DFT results

- Ti3Mn2Ni5Sb5 (space group Imm2): DFT (r2SCAN) unit-cell volume 517.5 Å³, number of formula units Z 2